Simulation summary

| formula | space group | method | remark | result |
|---|---|---|---|---|
| Sr₂GaSbAs | P2₁/m, No. 11 | r2SCAN+rVV10 | - | formation enthalpy -1.0 eV/atom |
| PdSn | P6₃/mmc, No. 194 | r²SCAN | - | imaginary part of the interband dielectric function at 0.5 eV 36; imaginary part of the interband dielectric function at 0.75 eV 24; imaginary part of the interband dielectric function at 1 eV 24; imaginary part of the interband dielectric function at 1.25 eV 13; imaginary part of the interband dielectric function at 1.5 eV 10; imaginary part of the interband dielectric function at 2 eV 13 |
| PbHg₄F₁₀ | I4/m, No. 87 | r²SCAN | - | calculated E_gap 2.0 eV |
| Mn₃Cu₂IrSi₆ | C2/m, No. 12 | LDA | doubtful: it includes the strain energy of another functional's geometry | formation enthalpy -0.2 eV/atom |